Simulation summary

When non-crystalline ITZO (Sn:Zn:In = 56:23:21) is calculated with r2SCAN with HSE06's shift (remark: a learned potential made the glass), the computed Tauc optical gap is 2.17 eV and the n at 633 nm is 2.095.
When non-crystalline Sn-Al-O (cation ratio Sn:Al = 78:22) is calculated with r2SCAN with HSE06's shift (remark: a learned potential made the glass), the computed Tauc optical gap is 2.475 eV and the n at 633 nm is 2.004.
When non-crystalline Ge-W-Ga-O (cation ratio Ge:W:Ga = 81:14:5) is calculated with r2SCAN with HSE06's shift (remark: a learned potential made the glass), the computed Tauc optical gap is 4.622 eV and the n at 633 nm is 1.698.
We ran r2SCAN with HSE06's shift on non-crystalline Hf-Y-La-Al-O (cation ratio Hf:Y:La:Al = 48:25:18:9) (remark: a learned potential made the glass) and found that its computed Tauc optical gap is 5.474 eV and its n at 633 nm is 2.036.
We ran r2SCAN with HSE06's shift on amorphous Si88B12 oxynitride with 80% N (remark: a learned potential made the glass) and found that its computed Tauc optical gap is 4.689 eV and its n at 633 nm is 1.956.
We ran r2SCAN with HSE06's shift on non-crystalline (Ta0.54Nb0.46)2O5 (remark: a learned potential made the glass) and found that its computed Tauc optical gap is 4.340 eV and its n at 633 nm is 2.079.
We ran r2SCAN with HSE06's shift on amorphous As11Ge5Se84 (remark: a learned potential made the glass; this method failed a lab check: Tauc gap, between like materials) and found that its computed Tauc optical gap is 1.451 eV.
When non-crystalline Si-P-Al-O (cation ratio Si:P:Al = 82:13:5) is calculated with r2SCAN with HSE06's shift (remark: a learned potential made the glass), the computed Tauc optical gap is 7.476 eV and the n at 633 nm is 1.474.
We ran r2SCAN with HSE06's shift on non-crystalline Hf-Y-O (cation ratio Hf:Y = 81:19) (remark: a learned potential made the glass) and found that its computed Tauc optical gap is 5.480 eV and its n at 633 nm is 2.068.
We ran r2SCAN with HSE06's shift on non-crystalline Si-Na-O (cation ratio Si:Na = 88:12) (remark: a learned potential made the glass) and found that its computed Tauc optical gap is 7.159 eV and its n at 633 nm is 1.468.
We ran r2SCAN with HSE06's shift on non-crystalline Si25.2Al16.1O27N31.7 (remark: a learned potential made the glass) and found that its computed Tauc optical gap is 5.015 eV and its n at 633 nm is 1.850.
When amorphous Hf52La25Nb23 oxide is calculated with r2SCAN with HSE06's shift (remark: a learned potential made the glass), the computed Tauc optical gap is 4.55 eV and the n at 633 nm is 2.113.